ordered Al1.5Ga0.5O3 (Cm) / r²SCAN / unit cell volume 193.8 Å³ / number of atoms in the cell 20
Al5P3Sb2 (I-4m2) / PET-OMat-S+D3(BJ) (machine-learned potential) / unit cell volume 469.2 Å³ / number of formula units Z 2 / volume per atom 23.46 Å³
Cd2STe (P3m1) / GGA-PBEsol / unit cell volume 117.2 Å³ / number of formula units Z 1
GeSb2Se4 (R3m) / rev-vdW-DF2 / unit cell volume (hexagonal axes) 545.4 Å³ / number of formula units Z 3
Ni3V2O8 (nickel orthovanadate) (P-1) / r²SCAN+rVV10 / unit cell volume (Z = 1) 138.8 Å³ / volume per atom 10.67 Å³
SiGe (P63mc) / MACE-MPA-0 (machine-learned potential) / unit cell volume (16 atoms) 348.0 Å³
C14 Fe2Sc (P6_3/mmc) / MACE-MPA-0 (a learned potential that was trained on PBE), at its own relaxed structure and not DFT's / unit cell volume 172.3 Å³ / number of formula units Z 4
Cr3STi3 (Cm) / DFT-LDA / unit cell volume 184.4 Å³ / number of formula units Z 2
CoNiSi2 (Pmc21) / PET-OMat-S (machine-learned potential) / unit cell volume (8 atoms) 95.33 Å³
Al3P2S2Tl (I-4m2) / rev-vdW-DF2 / unit cell volume 353.0 Å³ / number of formula units Z 2
GeNiSe (Pmn2_1) / r²SCAN+rVV10 / unit cell volume 99.00 Å³ / number of atoms in the cell 6
alpha-Ga4GeO8 (C2/m) / GFN1-xTB (tight binding) / unit cell volume (26 atoms) 299.5 Å³ / volume per atom 11.52 Å³
DyNiSb (P42/mmc) / GGA-PBEsol / unit cell volume (Z = 2) 129.9 Å³
CePt3Si (P4mm) / r²SCAN / unit cell volume 91.75 Å³ / number of atoms in the cell 5
AgC3Ti4 (P6_3/mmc) / r²SCAN / unit cell volume 195.2 Å³ / number of formula units Z 2 / volume per atom 12.20 Å³
CoHfNbSi2 (C2/m) / HSE / unit cell volume 292.1 Å³ / number of atoms in the cell 20
WO2I2 (tungsten dioxydiiodide) (C2/c) / GGA-PBE / unit cell volume (Z = 4) 540.2 Å³
KRbTe (Pnma) / r²SCAN+rVV10 / unit cell volume (Z = 4) 505.4 Å³ / volume per atom 42.12 Å³
Cl6Rb2WZr (P-3m1) / GGA-PBE / unit cell volume 274.8 Å³ / number of formula units Z 1
AlCr2V3 (P4/mmm) / SevenNet-l3i5 (machine-learned potential) / unit cell volume 78.95 Å³ / number of atoms in the cell 6
Sc3GaAlN5 (I4mm) / HSE / unit cell volume 208.6 Å³ / number of formula units Z 2
InAl3P3As (P3m1) / HISS / unit cell volume 176.5 Å³ / number of formula units Z 1 / volume per atom 22.07 Å³
KZnAs (P-6m2) / AM05 / unit cell volume (Z = 1) 78.78 Å³
stannite Cu2CdSnSe4 (I-42m) / r²SCAN / unit cell volume 392.5 Å³ / number of atoms in the cell 16 / volume per atom 24.53 Å³
ZnLi7 (Fm-3m) / BEEF-vdW / unit cell volume (Z = 4) 564.9 Å³
Dy2Al3Si2 (C2/m) / r²SCAN / unit cell volume 264.0 Å³ / number of atoms in the cell 14
cubic BAs (F-43m) / DFT-LDA / unit cell volume 106.3 Å³ / number of formula units Z 4
Hf2VNbN4 (P3m1) / r²SCAN / unit cell volume (Z = 1) 85.10 Å³ / volume per atom 10.64 Å³
NbTa2V (Fm-3m) / rev-vdW-DF2 / unit cell volume 269.5 Å³ / number of atoms in the cell 16
Ni3Sc2Si (P6_3/mmc) / PET-OMat-S (machine-learned potential) / unit cell volume 165.8 Å³ / number of atoms in the cell 12
GaTiO3 (C2/m) / r²SCAN / unit cell volume (Z = 4) 221.6 Å³
AlAsInP (Pm) / GGA-PBE / unit cell volume 198.5 Å³ / number of atoms in the cell 8 / volume per atom 24.81 Å³